compound & space group & method & calculated E$_g$^dir [eV] \\
\hline
carbon dioxide & Cmce & hybrid DFT (HSE06) & 9.05 \\